1. Pm-3m CoAl(110) on F-43m GaAs(110): r2SCAN+rVV10 (remark: this method failed a lab check: work of separation) work of separation (WoS) 1.94 J/m^2